Crystal  Space group  Functional  Result
TiNi2In  Fm-3m  PBEsol  volume of the unit cell 220.0 Å³; number of atoms in the cell 16
europium(II) sulfate  I$\bar{4}$2m  r²SCAN+rVV10  volume of the unit cell (Z = 2) 166.9 Å³
Ca3STe2  P-3m1  HSE06  volume of the unit cell (Z = 1) 174.6 Å³
B1 vanadium carbide  -  PBE  volume of the unit cell (8 atoms) 71.85 Å³
KInTe2  I4/mcm  PBE  volume of the unit cell (Z = 4) 574.5 Å³; volume per atom 35.90 Å³
SnSiO$_4$  I$\bar{4}$  HSE06  volume of the unit cell (12 atoms) 221.3 Å³
MgNb4VO12  P1  r²SCAN+U  volume of the unit cell (18 atoms) 221.0 Å³; volume per atom 12.28 Å³
cubic perovskite BaMoO$_3$  -  r2SCAN  volume of the unit cell 66.65 Å³; number of formula units Z 1; volume per atom 13.33 Å³
CdTeF$_6$  R$\bar{3}$  r2SCAN  volume of the unit cell (hexagonal axes) 391.7 Å³; number of atoms in the cell 24
Bi2PdNpO8  C2/m  r2SCAN  volume of the unit cell 357.1 Å³; number of formula units Z 2
HfTa2Zr3N6  P-6m2  PBEsol  volume of the unit cell 134.6 Å³; number of formula units Z 1
TaW$_2$Nb  Pmmm  PET-OMAD-S (machine-learned potential)  volume of the unit cell 66.07 Å³; number of atoms in the cell 4
IrNi  P4/mmm  LDA  volume of the unit cell 23.95 Å³; number of atoms in the cell 2; volume per atom 11.98 Å³
La2Y3ScS9  P3m1  r2SCAN  volume of the unit cell 360.8 Å³; number of formula units Z 1
Sr5Ni14B10  Fmmm  PBE  volume of the unit cell (Z = 4) 1404 Å³; volume per atom 12.10 Å³
Cu$_2$Zn$_3$S$_4$  Cmm2  r²SCAN+rVV10  volume of the unit cell (Z = 2) 328.3 Å³; volume per atom 18.24 Å³
Co2NiCu  R3m  PET-OMat-S (machine-learned potential)  volume of the unit cell (hexagonal axes) 132.6 Å³; number of atoms in the cell 12
FeCoNi  P3m1  PET-OMat-S (machine-learned potential)  volume of the unit cell 33.27 Å³; number of formula units Z 1
RbPaS$_3$  Pnma  HSEsol  volume of the unit cell 574.4 Å³; number of formula units Z 4; volume per atom 28.72 Å³
antiperovskite Sr$_3$SnO  -  PBEsol  volume of the unit cell (5 atoms) 132.0 Å³
Fe2CoNi  F-43m  r2SCAN  volume of the unit cell 181.3 Å³; number of formula units Z 4; volume per atom 11.33 Å³
Sr2BiF8  Immm  r2SCAN  volume of the unit cell (Z = 2) 306.2 Å³; volume per atom 13.92 Å³
Cd2Si2Sb3P  C2  PET-MAD-S 1.6 (machine-learned potential)  volume of the unit cell 443.5 Å³; number of formula units Z 2
silica  P6$_5$22  non-SCC DFTB (tight binding)  volume of the unit cell (18 atoms) 310.1 Å³